Calculated properties

## Nb3Fe8Pt in P3m1
r2SCAN results
formation energy relative to the convex hull: 68 meV per atom
atomization energy per atom: 5.28 eV/atom
DOS at E_F: 1.02 per eV per atom
band value of the electronic specific heat coefficient: 28.9 mJ/(mol K²)
calculated density: 9.50 g/cm³
E_form (SOC): -0.085 eV/atom

## tetragonal La2Fe14B in No. 136
r2SCAN results
formation energy relative to the convex hull: 39 meV per atom
atomization energy per atom: 4.67 eV/atom
DOS at E_F: 0.45 per eV per atom
band value of the electronic specific heat coefficient: 18.0 mJ/(mol K²)
calculated density: 7.43 g/cm³
experimental value: density = 7.4 g/cm³